DFT results

## PbMnCl$_6$ [R$\bar{3}$m, rhombohedral]
r2SCAN+U+rVV10 results
m$_n$* parallel to the (001) plane: 1.8 mₑ
effective electron mass in the c direction: 1.5 mₑ

## Sc$_7$Cl$_{10}$ (heptascandium decachloride) [C2/m, monoclinic]
r2SCAN meta-GGA results
electron effective mass along [010]: 5.7 mₑ

## Ca$_5$MnN$_5$ [Pbcm, orthorhombic]
r2SCAN meta-GGA results
effective electron mass in the c direction: 1.2 mₑ
electron effective mass along a: 2.2 mₑ
electron effective mass along [010]: 6.6 mₑ

## Rb2CdP2O6 [R-3m]
r2SCAN meta-GGA results
m$_n$* parallel to the (001) plane: 0.54 mₑ
effective electron mass in the c direction: 0.41 mₑ

## PbAcO$_2$Br [I4mm, tetragonal]
r2SCAN+rVV10 results
m$_n$* parallel to the (001) plane: 0.31 mₑ
effective electron mass in the c direction: 3.0 mₑ

## Pb2SnCl6 [P42/mnm]
r2SCAN+rVV10 results
m$_n$* parallel to the (001) plane: 1.0 mₑ
effective electron mass in the c direction: 0.36 mₑ

## NaGeSe$_2$ [P2/m, monoclinic]
r2SCAN+rVV10 results
electron effective mass along [010]: 0.13 mₑ
electron effective mass at 6° from the normal to the bc plane: 0.29 mₑ
effective electron mass at 6° to the c direction: 0.43 mₑ

## Na$_3$La$_2$(BO$_3$)$_3$ [Amm2, orthorhombic]
r2SCAN meta-GGA results
effective electron mass in the c direction: 0.58 mₑ
electron effective mass along a: 0.58 mₑ
electron effective mass along [010]: 0.69 mₑ

## CoFeRhO$_4$ [P4$_1$22, tetragonal]
r2SCAN+U results
effective electron mass in the c direction: 14 mₑ

## ScB3O6 [C2]
r2SCAN meta-GGA results
electron effective mass along a: 1.7 mₑ
electron effective mass along [010]: 2.1 mₑ

## TlSb3F18 [P-3]
r2SCAN+rVV10 results
m$_n$* parallel to the (001) plane: 1.1 mₑ
effective electron mass in the c direction: 1.4 mₑ

## orthorhombic ZnSiN2 [Pna21]
r2SCAN meta-GGA results
effective electron mass in the c direction: 0.33 mₑ
electron effective mass along [010]: 0.34 mₑ
electron effective mass along a: 0.38 mₑ

## Rb$_2$PbZnCl$_6$ [R$\bar{3}$, rhombohedral]
r2SCAN+rVV10 results
m$_n$* parallel to the (001) plane: 0.41 mₑ
effective electron mass in the c direction: 0.43 mₑ

## KBiCrCl$_6$ [C2/c, monoclinic]
r2SCAN+U+rVV10 results
electron effective mass at 18° from the normal to the bc plane: 5.0 mₑ
electron effective mass along [010]: 6.1 mₑ
effective electron mass at 18° to the c direction: 19 mₑ

## SrY$_2$IrO$_6$ [P2$_1$/c, monoclinic]
r2SCAN meta-GGA results
electron effective mass along [010]: 15 mₑ
electron effective mass at 13° from the normal to the bc plane: 20 mₑ

## RbU2O5F [P4/mmm]
r2SCAN+U results
m$_n$* parallel to the (001) plane: 4.1 mₑ
effective electron mass in the c direction: 2.1 mₑ